DFT results

Compound, Space group, Theory, Unit cell volume [Å³], Number of formula units Z
As2GeLa6, Amm2, SevenNet-0 (machine-learned potential), 535.1, 2